{"compound": "SiSSe", "space_group": "Pmm2, orthorhombic", "method": "r2SCAN+D3(BJ)", "bulk modulus [GPa]": 33}
{"compound": "In2Te2Se", "space_group": "Cc", "system": "self-trapped electron", "method": "r2SCAN+rVV10", "remark": "no self-trapped carrier was found", "trapping energy [eV]": 0.00}
{"compound": "Pd2NdGe", "space_group": "Pnma, orthorhombic", "method": "DFT-r2SCAN", "interband ε2 (3 eV)": 12, "interband ε2 (5 eV)": 7.6}
{"compound": "Co2Sm3Ge4", "space_group": "C2/m, monoclinic", "method": "PBEsol+DMFT at 600 K with a fixed double counting", "remark": "4f levels left out", "magnetic ions' share of the states at the poorer edge of the gap by DMFT, taken as 0 if there is no gap or a wide band sets it [%]": 0.00}
{"compound": "TaInO3", "space_group": "C2/m, monoclinic", "method": "DFT-HSE06", "calculated band gap [eV]": 2.4}
{"compound": "MnPtY", "space_group": "Pmma, orthorhombic", "method": "PET-OMat-S (machine-learned potential)", "remark": "not the ground state; doubtful: it relaxed to a cell whose proportions differ from the given one's by over 8%", "formation energy [eV per atom]": -0.5}
{"compound": "Pt3NiSr2Sb4", "space_group": "P-4m2, tetragonal", "method": "DFT-r2SCAN", "interband ε2 (0.5 eV)": 57, "interband ε2 (0.75 eV)": 35, "interband ε2 (1 eV)": 25, "interband ε2 (1.25 eV)": 25, "interband ε2 (1.5 eV)": 13, "interband ε2 (2 eV)": 10}
{"compound": "TiCrO4", "space_group": "C2/m, monoclinic", "method": "r2SCAN with spin–orbit coupling", "magnetic anisotropy constant [MJ/m³]": 0.20, "magnetic anisotropy energy [meV per magnetic atom]": 0.086, "magnetic anisotropy field [T]": 1.5, "magnetic hardness parameter": 1.48, "bound on the energy product [kJ/m³]": 23, "spin magnetisation [T]": 0.34}